formula	space group	method	result
BiCl2F	P4/mmm	GGA-PBEsol	cell volume V (4 atoms) 129.8 Å³; volume per atom 32.45 Å³
L12 Ni3Co	Pm-3m	DFT-LDA	volume of the unit cell (Z = 1) 40.22 Å³
AsAl3N2P2	P3m1	r²SCAN	unit cell volume (Z = 1) 126.9 Å³
Zr2Te	P-3m1	DFT-LDA	cell volume V (3 atoms) 69.62 Å³